orthorhombic HfZr2Rh [Cmcm]; r²SCAN; bulk modulus 113 GPa
tetragonal trinickel boride (Ni3B) [I-4]; r²SCAN; resistivity times mean free path along worst axis 18.1 ×10⁻¹⁶ Ω m²
hexagonal NaAgS [P63/mmc]; PBEsol+D3(BJ) (remark: doubtful: it relaxed to a cell whose proportions differ from the given one's by over 8%); lowest optical phonon at the zone centre (negative if imaginary) -69.55 cm⁻¹
tetragonal BaPtBr4 [I-4m2]; r²SCAN+rVV10 shifted to the HSE06 gap; onset of direct absorption at 1 per μm 3.48 eV; calculated onset above band gap 0.68 eV; onset of direct absorption at 10 per μm 4.77 eV; direct absorption at 589 nm 0.00 per μm; efficiency of an ideal solar cell 0.5 μm thick by direct absorption 1.7 %
ZnS [P3m1]; r²SCAN (remark: signs depend on the cell's orientation); Pockels coefficient (r33) -2.04 pm/V; Pockels coefficient (r13) 0.98 pm/V; Pockels coefficient (r51) 0.97 pm/V; Pockels coefficient (r22) 0.00 pm/V
orthorhombic TaPt2Pd [Pmmn]; SevenNet-l3i5 (machine-learned potential); bulk modulus 258 GPa
cubic BiRhSe [P213], Sb substituting for Se (SbSe), at the chemical potential limit most favorable to the defect; r²SCAN with HSE06 band edges; formation energy with Fermi level in mid gap 0.74 eV
C11b FeAl2; PBEsol+DMFT at 600 K with a fixed double counting; magnetic ions' share of the states at the poorer edge of the gap by DMFT, taken as 0 if there is no gap or a wide band sets it 0.00 %; mean lasting moment of the Fe atoms by DMFT 0.11 μB
Li4FeN2 [P-1], at 300 K; r²SCAN; frequency below which heat is carried (50%) 70 cm-1; frequency below which heat is carried (90%) 171 cm-1
monoclinic antimony(III) telluride (Sb2Te3) [C2/m], hole transport; HSE06 with spin–orbit coupling; Seebeck coefficient at 900 K (doping 1e+18 per cm³) -18 μV/K; Seebeck coefficient at 900 K (doping 1e+19 per cm³) 202 μV/K; Seebeck coefficient at 900 K (doping 1e+20 per cm³) 216 μV/K; Seebeck coefficient at 900 K (doping 1e+21 per cm³) 85 μV/K
thortveitite-type indium disilicate, antisite In on the Si sublattice (InSi); r²SCAN with HSE06 band edges; emission width at 300 K (electron capture at charge 0) 0.71 eV
tetragonal NaCuPdF6 [P42nm]; r²SCAN+U; mean Bader charge (Na) 0.90 e; mean Bader charge (Cu) 1.48 e; mean Bader charge (Pd) 1.63 e; mean Bader charge (F) -0.67 e
MgRh5Al4 [P4/mmm]; r²SCAN; unscreened plasma energy of free electrons 4.45 eV; least unscreened plasma energy over polarisations 4.09 eV; lowest plasmon 19.30 eV; plasmonic quality −ε1/ε2 at 633 nm 0.04; sunlight absorbed by an opaque piece 45 %; daylight through a 10 nm film 28 %
CsNb4O10 [C2/m]; r²SCAN; bulk modulus 35 GPa
tetragonal LaMnIrGe2 [I-4m2]; r²SCAN; nearest neighbours (Ir–Ge) 2.51 Å; nearest neighbours (Mn–Ge) 2.51 Å; nearest neighbours (La–Ge) 3.22 Å
orthorhombic trisodium vanadate (Na3VO4) [Pmn21]; HSE; calculated band gap 5.75 eV
LiGeBO4 [I-4], electrons; r²SCAN with spin–orbit coupling; Seebeck coefficient at 900 K (doping 1e+18 per cm³) -569 μV/K; Seebeck coefficient at 900 K (doping 1e+19 per cm³) -372 μV/K; Seebeck coefficient at 900 K (doping 1e+20 per cm³) -186 μV/K
monoclinic AuGaS2 [Cc], Au vacancy defect (VAu); HSE; transition level above valence band (0/-1) 0.07 eV; transition level below conduction band (0/-1) 2.07 eV
Ti2Ag5 [I4/mmm]; MS-B86bl; volume 17.2 Å³/atom
tetragonal KAg2SbS4 [I-42m]; r²SCAN; density-of-states mass of the electrons 0.27 mₑ; density-of-states mass of the holes 0.67 mₑ; electrons' least distance to the next band, among the states near their edge 2.11 eV; electron mass in the lightest direction 0.27 mₑ; electron mass in the heaviest direction 0.32 mₑ; distance from the electrons' edge to the other spin's 0.00 eV
tetragonal NaYbMo2O8 [I-4]; HSE; calculated least direct gap 4.20 eV
K2AgNbS4 [Fddd], holes; HSE06 with spin–orbit coupling; highest power factor over relaxation time (300 K) 10 ×10¹⁰ W/(m K² s); highest power factor over relaxation time (600 K) 24 ×10¹⁰ W/(m K² s); highest power factor over relaxation time (900 K) 35 ×10¹⁰ W/(m K² s)
monoclinic Mg2InAlF8 [C2/m]; r²SCAN (remark: has imaginary modes); most imaginary phonon frequency -60 cm-1; highest phonon frequency 732 cm-1; highest longitudinal phonon frequency at gamma 732 cm-1
triclinic SrAg2InF8 [P-1]; r²SCAN; mean field temperature 189 K; Curie Weiss temperature 189 K; magnon bandwidth 390 meV